AlBPSb [P3m1] | LDA | unit-cell volume (Z = 1): 75.43 Å³ | volume per atom: 18.86 Å³
fcc Co | rSCAN | cell volume V (4 atoms): 43.30 Å³ | volume per atom: 10.82 Å³
monoclinic K2NbS3 [No. 12] | r2SCAN | volume of the unit cell: 652.1 Å³ | number of atoms in the cell: 24
L12 NbRu3 | MS2 | cell volume V: 57.54 Å³ | number of formula units Z: 1 | volume per atom: 14.38 Å³
monoclinic AlAs2Ga4InP4 [No. 8] | PBEsol | unit cell volume: 522.3 Å³ | number of atoms in the cell: 24
W3Mn3C [Fd-3m] | PBE | unit cell volume (Z = 16): 1374 Å³
Ga2NBr [P3m1] | rVV10 | volume of the unit cell: 339.6 Å³ | number of atoms in the cell: 16
hexagonal Fe2Ta [No. 194] | r2SCAN0 | unit cell volume: 171.2 Å³ | number of atoms in the cell: 12
hexagonal HfN2Zr [No. 194] | r2SCAN | volume of the conventional unit cell: 94.64 Å³ | number of formula units Z: 2
cubic I6K3La [No. 225] | SevenNet-0 (machine-learned potential) | cell volume: 2179 Å³ | number of atoms in the cell: 40 | volume per atom: 54.49 Å³
cubic MgPd4Y [No. 216] | r2SCAN | unit cell volume (24 atoms): 425.6 Å³
Zr5NbC5 [C2/m] | r2SCAN | volume of the unit cell (Z = 2): 304.3 Å³